First-principles data

Compound  Symmetry  Functional  Width of the hyperbolic region [eV]  ⟨ε2^inter⟩ (800–2500 nm)
Mg3IrCu2In3  P-62m  r2SCAN  0.00  62
Sc1 Zn6 Zr1  P-6m2  r2SCAN  0.00  50
C2 Ga1 Ge1 Mo4  P-6m2  r2SCAN  0.00  36
In2 Pd1 Sn2  I41/amd  r2SCAN  0.00  61
SrYMg2  P4/mmm  r2SCAN  0.00  29
Mg9 Sr1 Zn3  C2/m  r2SCAN  0.00  63
Mo1 Nb8 Ti2  C2/m  r2SCAN  0.00  56
As1 Ni2 Y5  I4/mcm  r2SCAN  0.00  37